DFT results

With r²SCAN shifted to the HSE06 gap, we obtain for Sr2(CN2)BrCl (Cm) a refractive index at long wavelengths of 1.78, an electronic permittivity of 3.16, a refractive index at 589 nm of 1.81, a birefringence at long wavelengths of 0.239, a birefringence at 589 nm of 0.262 and a Abbe number of 37.